At the G0W0 from HSE06 level, cubic cobalt(I) chloride [Fm-3m] (start: HSE06) shows a HSE06+G0W0 band gap of 2.23 eV, a spin-conserving Eg^dir (G0W0/HSE06) of 2.54 eV, a spin splitting of the conduction band edge (HSE06+G0W0) of 0.00 eV and an exchange splitting of the valence band maximum from G0W0 on top of HSE06 of 0.00 eV. At the G0W0 from HSE06 level, CsCrS2 [R-3m] (start: HSE06) shows a HSE06+G0W0 band gap of 3.09 eV, a spin-conserving Eg^dir (G0W0/HSE06) of 3.28 eV, a spin splitting of the conduction band edge (HSE06+G0W0) of 0.12 eV and an exchange splitting of the valence band maximum from G0W0 on top of HSE06 of 0.17 eV. At the G0W0 from HSE06 level, monoclinic F6Fe2Li [C2] (start: HSE06) shows a HSE06+G0W0 band gap of 3.89 eV, a spin-conserving Eg^dir (G0W0/HSE06) of 6.24 eV and an exchange splitting of the valence band maximum from G0W0 on top of HSE06 of 2.34 eV. According to G0W0 from HSE06, monoclinic AgCrF6Li [C2] (start: HSE06) has a HSE06+G0W0 band gap of 2.18 eV, a spin-conserving Eg^dir (G0W0/HSE06) of 2.20 eV and an exchange splitting of the valence band maximum from G0W0 on top of HSE06 of 1.83 eV. According to G0W0 from HSE06, FeCrF6 [R-3] (start: HSE06) has a HSE06+G0W0 band gap of 6.00 eV, a spin-conserving Eg^dir (G0W0/HSE06) of 6.00 eV, a spin splitting of the conduction band edge (HSE06+G0W0) of 2.41 eV and an exchange splitting of the valence band maximum from G0W0 on top of HSE06 of 1.67 eV. At the G0W0 from HSE06 level, monoclinic Mg2O3V [C2/m] (start: HSE06) shows a HSE06+G0W0 band gap of 4.17 eV, a spin-conserving Eg^dir (G0W0/HSE06) of 4.20 eV, a spin splitting of the conduction band edge (HSE06+G0W0) of 0.00 eV and an exchange splitting of the valence band maximum from G0W0 on top of HSE06 of 0.00 eV.